We ran PBEsol, harmonic, at constant volume on rock salt barium oxide (BaO) and found that its harmonic heat capacity at 298 K by PBEsol is 47.2 J/(mol K). When it is measured, the heat capacity is 47.78 J/(mol K).
We ran PBEsol, harmonic, at constant volume on rock-salt ScSb in Fm-3m and found that its harmonic heat capacity at 298 K by PBEsol is 47.4 J/(mol K).
When Ac3Zn2Si4 in C2/m (element: Zn) is calculated with PBEsol, harmonic, at constant volume, the harmonic heat capacity at 298 K by PBEsol is 207.9 J/(mol K).